Crystal & Symmetry & Theory & Remark & Result \\
\hline
Pb3HfZrTiO9 & Cm & SevenNet-0 (machine-learned potential) & - & unit cell volume (Z = 2) 426.6 Å³ \\
Ca3Y2Sb4 & P2_1, #4 & r2SCAN meta-GGA & - & unit cell volume (18 atoms) 540.7 Å³; volume per atom 30.04 Å³ \\
LiCoF4 & P2_1/c, #14 & DFT (PBE) & not the ground state & unit cell volume (12 atoms) 134.5 Å³ \\
In8N2As4BiSb & Cm, #8 & PET-OMAD-S (machine-learned potential) & - & unit cell volume (32 atoms) 845.8 Å³ \\
AgLaTa2O7 & P4/mmm, #123 & DFT (PBEsol) & - & unit cell volume (11 atoms) 159.6 Å³ \\
KSn2PCl6 & P4/mmm, #123 & DFT (PBE) & - & unit cell volume (Z = 1) 327.5 Å³ \\
PtAgO2 & P2/m, #10 & DFT (PBEsol) & - & unit cell volume 106.9 Å³; number of formula units Z 2 \\
Ni2AuIn2 & P3m1, #156 & HSE06 hybrid DFT & - & unit cell volume 84.48 Å³; number of atoms in the cell 5; volume per atom 16.90 Å³ \\
TiBiFe2O6 & R3 & DFT (PBEsol) & - & unit cell volume (hexagonal axes, Z = 3) 338.1 Å³ \\
TlVOF4 & C2, #5 & r2SCAN+rVV10 & - & unit cell volume (Z = 2) 208.5 Å³ \\
LiGaHf2O6 & P4/mmm, #123 & SevenNet-0 (machine-learned potential) & - & unit cell volume 133.1 Å³; number of formula units Z 1 \\
Al2TeSe2 & I4_1md, #109 & r2SCAN meta-GGA & - & unit cell volume 579.0 Å³; number of formula units Z 4; volume per atom 28.95 Å³ \\
TiNb2Cu & P4mm, #99 & PET-OMat-S (machine-learned potential) & - & unit cell volume (Z = 1) 65.96 Å³; volume per atom 16.49 Å³ \\
Cu2SiO4 & I-42d, #122 & PET-OMat-S (machine-learned potential) & - & unit cell volume (28 atoms) 321.6 Å³ \\
GeSi5 & P3m1 & DFT (PBEsol) & - & unit cell volume (Z = 1) 123.3 Å³; volume per atom 20.55 Å³ \\
Ti4S7Se & R3m, #160 & PET-OMAD-S (machine-learned potential) & - & unit cell volume (hexagonal axes) 675.5 Å³; number of atoms in the cell 36; volume per atom 18.76 Å³ \\